formula, symmetry, method, unit cell volume [Å³], number of atoms in the cell
Ga4Al3N4P3, Cm, DFT-PBEsol, 401.6, 28